At the r²SCAN level, the lithium rhodium oxide Li4RhO4 [No. 87] (remark: another spin order may be lower) shows a net magnetic moment of 3.00 μB per formula unit.
At the HSE level, the europium cadmium phosphide EuCd2P2 [No. 164] shows a total magnetic moment of 7.0 μB/formula unit.
At the r²SCAN level, Ac3CuAl2O9 [P-3m1] shows a magnetic moment of 0.00 μB/formula unit.
According to SCAN, D022 TaPd3 [I4/mmm] has a magnetic moment of 0.00 μB per formula unit.
At the PBEsol+SOC level, the hafnium titanium antimonide Hf2TiSb [No. 123] shows a total spin moment per formula unit of 0.47 μB.
According to r²SCAN, Sr2Mg2ON2 [No. 166] has a total spin moment per formula unit of 0.00 μB.
At the r²SCAN level, the beryllium tantalum nitride Be2Ta3N4 [No. 194] shows a total magnetic moment of 0.00 μB/formula unit.
At the r²SCAN level, Ca7Cu16MnS16 [P-3m1] shows a net magnetic moment per f.u. of 0.00 μ_B.
According to r2SCAN+rVV10, MoTe3O9 [P31c] has a total moment μ_tot of 0.00 μB per formula unit.
According to r²SCAN, the Cr-Pd-Zn compound CrPd2Zn6 [No. 12] (remark: another spin order may be lower) has a total magnetic moment per formula unit of 4.06 μB.
According to r²SCAN, the tantalum vanadium sulfide TaVS5 [No. 25] has a magnetic moment per formula unit of 0.18 μB.
According to r²SCAN, the strontium chromium oxide Sr5Cr5O14 [No. 166] has a total moment μ_tot of 0.00 μB per formula unit.
At the r²SCAN level, the ruthenium tantalum nitride RuTa4N3 [No. 187] (remark: the magnetic order is undecided) shows a net moment of 0.00 μB/formula unit.
According to HSEsol, Cs2GeI2Cl2 [No. 42] has a net moment of 0.00 μB/formula unit.
At the r2SCAN+D4 level, Hg(CN)2 [No. 122] shows a magnetic moment per formula unit of 0.00 μB.
At the r2SCAN+rVV10 level, the potassium zinc antimonide KZnSb [No. 194] shows a total magnetic moment of 0.00 μB/formula unit.